Simulation summary

Task: estimate the r2SCAN+rVV10 result for CsZr2(AsO4)3 [R-3c].
Answer: volume of the conventional unit cell (hexagonal axes) 1761 Å³, number of atoms in the cell 108 and volume per atom 16.31 Å³

Task: estimate the SevenNet-l3i5 (machine-learned potential) result for MgCu2SiTe4 [Amm2].
Answer: unit cell volume (16 atoms) 463.5 Å³ and volume per atom 28.97 Å³